crystal, symmetry, theory, result
Hf₂PdZn₁₆, "R3m, No. 160", r2SCAN, field gradient Vzz (Pd) -1.80 ×10²¹ V/m²; field gradient's asymmetry (Pd) 0.00; quadrupole coupling size (Pd) 28.7 MHz; highest NQR line (Pd) 8.62 MHz
Ni₅GeTe₂, "I4/mmm, No. 139", r²SCAN+rVV10, field gradient Vzz (Ge) -2.73 ×10²¹ V/m²; field gradient's asymmetry (Ge) 0.00; quadrupole coupling size (Ge) 12.9 MHz; highest NQR line (Ge) 2.15 MHz; field gradient Vzz (Te) -8.64 ×10²¹ V/m²; field gradient's asymmetry (Te) 0.00
Y₄In₂O, "I4/mmm, No. 139", r2SCAN, field gradient Vzz (In) -3.31 ×10²¹ V/m²; field gradient's asymmetry (In) 0.00; quadrupole coupling size (In) 61.8 MHz; highest NQR line (In) 10.3 MHz; field gradient Vzz (O) 4.07 ×10²¹ V/m²; field gradient's asymmetry (O) 0.00
ScZnGaAl, "Pmmm, No. 47", r2SCAN, field gradient Vzz (Al) 2.01 ×10²¹ V/m²; field gradient's asymmetry (Al) 0.29; quadrupole coupling size (Al) 7.14 MHz; highest NQR line (Al) 2.11 MHz
Ta₃V₃Rh₂, "R32, No. 155", r2SCAN, field gradient Vzz (Ta) 22.5 ×10²¹ V/m²; field gradient's asymmetry (Ta) 0.02; quadrupole coupling size (Ta) 1722 MHz; highest NQR line (Ta) 369 MHz; field gradient Vzz (V) 0.52 ×10²¹ V/m²; field gradient's asymmetry (V) 0.38
CaY₂Rh₂, "P4/mbm, No. 127", r2SCAN, field gradient Vzz (Rh) 0.92 ×10²¹ V/m²; field gradient's asymmetry (Rh) 0.73
Ca₂ZnWO₆, "C2/m, No. 12", r2SCAN, field gradient Vzz (Ca) -2.75 ×10²¹ V/m²; field gradient's asymmetry (Ca) 0.47; quadrupole coupling size (Ca) 2.71 MHz; highest NQR line (Ca) 0.568 MHz; field gradient Vzz (Zn) 1.86 ×10²¹ V/m²; field gradient's asymmetry (Zn) 0.72
InSnSe3, P-31m, r²SCAN+rVV10, field gradient Vzz (Se) 22.6 ×10²¹ V/m²; field gradient's asymmetry (Se) 0.13
Mn₃NiAs₄, "P2/m, No. 10", r2SCAN, field gradient Vzz (Ni) 1.28 ×10²¹ V/m²; field gradient's asymmetry (Ni) 0.38; quadrupole coupling size (Ni) 5.01 MHz; highest NQR line (Ni) 2.56 MHz
Ca3Sc2Ge3O12, Ia-3d, r2SCAN, field gradient Vzz (Ca) -2.48 ×10²¹ V/m²; field gradient's asymmetry (Ca) 0.16; quadrupole coupling size (Ca) 2.45 MHz; highest NQR line (Ca) 0.523 MHz; field gradient Vzz (Sc) 0.88 ×10²¹ V/m²; field gradient's asymmetry (Sc) 0.00
Sr3Y3MgTe8, R-3m, r²SCAN+rVV10, field gradient Vzz (Mg) -0.04 ×10²¹ V/m²; field gradient's asymmetry (Mg) 0.00; quadrupole coupling size (Mg) 0.201 MHz; highest NQR line (Mg) 0.060 MHz
SrFe₂IrO₆(O₂), "P-1, No. 2", r²SCAN+U, field gradient Vzz (Sr) -11.3 ×10²¹ V/m²; field gradient's asymmetry (Sr) 0.40; quadrupole coupling size (Sr) 83.2 MHz; highest NQR line (Sr) 13.7 MHz; field gradient Vzz (Fe) -8.80 ×10²¹ V/m²; field gradient's asymmetry (Fe) 0.71
Ca₈Mn₅Ti₃O₂₄, "P4/mmm, No. 123", r²SCAN+U, field gradient Vzz (Ca) -0.13 ×10²¹ V/m²; field gradient's asymmetry (Ca) 0.17; quadrupole coupling size (Ca) 0.129 MHz; highest NQR line (Ca) 0.027 MHz
LaAuSi, "P-6m2, No. 187", r2SCAN, field gradient Vzz (La) -4.63 ×10²¹ V/m²; field gradient's asymmetry (La) 0.00; quadrupole coupling size (La) 23.1 MHz; highest NQR line (La) 4.94 MHz; field gradient Vzz (Si) -1.51 ×10²¹ V/m²; field gradient's asymmetry (Si) 0.00
C₆H₆BrCdNO₃, "P-1, No. 2", r²SCAN+rVV10, field gradient Vzz (N) -6.87 ×10²¹ V/m²; field gradient's asymmetry (N) 0.17; quadrupole coupling size (N) 3.40 MHz; highest NQR line (N) 2.69 MHz; field gradient Vzz (Cd) -4.72 ×10²¹ V/m²; field gradient's asymmetry (Cd) 0.57
VAu₃Al, "P-1, No. 2", r2SCAN, field gradient Vzz (V) -1.07 ×10²¹ V/m²; quadrupole coupling size (V) 1.35 MHz; highest NQR line (V) 0.288 MHz; field gradient Vzz (Al) 0.26 ×10²¹ V/m²; field gradient's asymmetry (Al) 0.30
CaIn₄Ga₂, "Cmmm, No. 65", r2SCAN, field gradient Vzz (Ca) 1.11 ×10²¹ V/m²; field gradient's asymmetry (Ca) 0.15; quadrupole coupling size (Ca) 1.09 MHz; highest NQR line (Ca) 0.234 MHz; field gradient Vzz (Ga) -2.15 ×10²¹ V/m²; field gradient's asymmetry (Ga) 0.08
Gd₂RuAl₃, "P6₃/mmc, No. 194", r2SCAN, field gradient Vzz (Gd) 9.13 ×10²¹ V/m²; field gradient's asymmetry (Gd) 0.00; quadrupole coupling size (Gd) 280 MHz; highest NQR line (Gd) 140 MHz; field gradient Vzz (Ru) 0.75 ×10²¹ V/m²; field gradient's asymmetry (Ru) 0.00
ZrCo₂RuB, "P4/mmm, No. 123", r2SCAN, field gradient Vzz (B) 0.02 ×10²¹ V/m²
Ti₄Zn₃Al₂, "C2/m, No. 12", r2SCAN, field gradient Vzz (Al) -3.12 ×10²¹ V/m²; field gradient's asymmetry (Al) 0.39; quadrupole coupling size (Al) 11.0 MHz; highest NQR line (Al) 3.22 MHz
LaRhCu, "Imma, No. 74", r2SCAN, field gradient Vzz (Cu) -4.83 ×10²¹ V/m²; field gradient's asymmetry (Cu) 0.75; quadrupole coupling size (Cu) 25.7 MHz; highest NQR line (Cu) 14.0 MHz
ZrCuAl, P-62m, r2SCAN, field gradient Vzz (Zr) -8.49 ×10²¹ V/m²; field gradient's asymmetry (Zr) 0.61; quadrupole coupling size (Zr) 36.1 MHz; highest NQR line (Zr) 10.2 MHz; field gradient Vzz (Al) -0.94 ×10²¹ V/m²; field gradient's asymmetry (Al) 0.34
EuMoO4F, P21/c, r2SCAN, field gradient Vzz (Mo) 5.15 ×10²¹ V/m²; field gradient's asymmetry (Mo) 0.74; quadrupole coupling size (Mo) 2.74 MHz; highest NQR line (Mo) 0.757 MHz; field gradient Vzz (F) 2.18 ×10²¹ V/m²; field gradient's asymmetry (F) 0.94
BaTaH₇, "P2₁, No. 4", r2SCAN, field gradient Vzz (Ba) -6.63 ×10²¹ V/m²; field gradient's asymmetry (Ba) 0.60; quadrupole coupling size (Ba) 37.8 MHz; highest NQR line (Ba) 20.0 MHz; field gradient Vzz (Ta) -20.7 ×10²¹ V/m²; field gradient's asymmetry (Ta) 0.34
PtO₂, "R-3m, No. 166", r²SCAN+rVV10, field gradient Vzz (O) -8.20 ×10²¹ V/m²; field gradient's asymmetry (O) 0.00; quadrupole coupling size (O) 5.07 MHz; highest NQR line (O) 1.52 MHz
AgPtPS₂, "Cmc2₁, No. 36", r2SCAN, field gradient Vzz (Ag) -10.1 ×10²¹ V/m²; field gradient's asymmetry (Ag) 0.79; field gradient Vzz (P) 5.06 ×10²¹ V/m²; field gradient's asymmetry (P) 0.02
Y₂ZnSe, "R-3m, No. 166", r2SCAN, field gradient Vzz (Y) 0.75 ×10²¹ V/m²; field gradient's asymmetry (Y) 0.00; field gradient Vzz (Zn) -7.82 ×10²¹ V/m²; field gradient's asymmetry (Zn) 0.00; quadrupole coupling size (Zn) 23.1 MHz; highest NQR line (Zn) 6.92 MHz
Y₂NiGa₃, "Cm, No. 8", r2SCAN, field gradient Vzz (Ni) -2.84 ×10²¹ V/m²; field gradient's asymmetry (Ni) 0.72; quadrupole coupling size (Ni) 11.1 MHz; highest NQR line (Ni) 6.01 MHz
Ba₃Ag₂Ga₄, "C2/m, No. 12", r2SCAN, field gradient Vzz (Ag) 15.4 ×10²¹ V/m²; field gradient's asymmetry (Ag) 0.21
Ba₂DyBiO₆, "Fm-3m, No. 225", r2SCAN, field gradient Vzz (Ba) 0.00 ×10²¹ V/m²; field gradient Vzz (Dy) 0.00 ×10²¹ V/m²; field gradient Vzz (Bi) 0.00 ×10²¹ V/m²; field gradient Vzz (O) 7.38 ×10²¹ V/m²; field gradient's asymmetry (O) 0.00; quadrupole coupling size (O) 4.57 MHz
CaW(PO4)2, C2/m, r²SCAN+U, field gradient Vzz (P) -3.33 ×10²¹ V/m²; field gradient's asymmetry (P) 0.28
LaYMg₂Au₄, "R-3m, No. 166", r2SCAN, field gradient Vzz (Mg) 1.90 ×10²¹ V/m²; field gradient's asymmetry (Mg) 0.00; quadrupole coupling size (Mg) 9.13 MHz; highest NQR line (Mg) 2.74 MHz